Formula, Symmetry, Functional, Elastic shear modulus [GPa], Young's modulus [GPa]
TiMnFe4, P-3m1, r2SCAN, 56, 145